First-principles data

Ga$_{4}$HgP$_{4}$Se (R3m, no. 160), under biaxial strain of +1.5% in the (0001) plane | DFT (PBEsol) | atomic volume 22.0 Å³ per atom
HoLiS$_{2}$ (R$\bar{3}$m, no. 166) | r2SCAN meta-GGA | atomic volume 20.1 Å³ per atom